| Crystal | Space group | Method | Result |
|---|---|---|---|
| CaMgNi2In4 | Amm2 | DFT-r2SCAN | Vzz at the Ca nucleus 2.44 ×10²¹ V/m²; EFG asymmetry (Ca) 0.72; modulus of the calcium nuclear quadrupole coupling e²Qq/h 2.40 MHz; Ca NQR frequency ν_NQR (highest line) 0.486 MHz; Vzz at the Mg nucleus -1.27 ×10²¹ V/m²; EFG asymmetry (Mg) 0.78 |
| RhPtGaAl | P4mm | DFT-r2SCAN | Vzz at the Al nucleus 0.67 ×10²¹ V/m²; EFG asymmetry (Al) 0.00; modulus of the aluminum nuclear quadrupole coupling e²Qq/h 2.36 MHz; Al NQR frequency ν_NQR (highest line) 0.708 MHz |
| RhSbS | Pbca | DFT-r2SCAN | Vzz at the S nucleus 5.60 ×10²¹ V/m²; EFG asymmetry (S) 0.56; modulus of the sulfur nuclear quadrupole coupling e²Qq/h 9.39 MHz; S NQR frequency ν_NQR (highest line) 4.93 MHz |
| Tl2MnGaO6 | P1 | DFT-r2SCAN | Vzz at the Mn nucleus -2.12 ×10²¹ V/m²; EFG asymmetry (Mn) 0.28; modulus of the manganese nuclear quadrupole coupling e²Qq/h 16.9 MHz; Mn NQR frequency ν_NQR (highest line) 5.00 MHz; Vzz at the Ga nucleus -5.07 ×10²¹ V/m²; EFG asymmetry (Ga) 0.16 |
| Y2Cd3Pb3 | Pmmm | DFT-r2SCAN | Vzz at the Y nucleus 1.58 ×10²¹ V/m²; EFG asymmetry (Y) 0.19 |
| AgBiOS | Pcca | DFT-r2SCAN | Vzz at the O nucleus 0.60 ×10²¹ V/m²; EFG asymmetry (O) 0.40; modulus of the oxygen nuclear quadrupole coupling e²Qq/h 0.373 MHz; O NQR frequency ν_NQR (highest line) 0.109 MHz; Vzz at the S nucleus 5.80 ×10²¹ V/m²; EFG asymmetry (S) 0.83 |
| Sc2PSe | R-3m | DFT-r2SCAN | Vzz at the Se nucleus 1.35 ×10²¹ V/m²; EFG asymmetry (Se) 0.00 |
| SrMgAu2Ge2 | P-3m1 | DFT-r2SCAN | Vzz at the Mg nucleus 0.51 ×10²¹ V/m²; EFG asymmetry (Mg) 0.00; modulus of the magnesium nuclear quadrupole coupling e²Qq/h 2.44 MHz; Mg NQR frequency ν_NQR (highest line) 0.731 MHz; Vzz at the Ge nucleus 8.36 ×10²¹ V/m²; EFG asymmetry (Ge) 0.00 |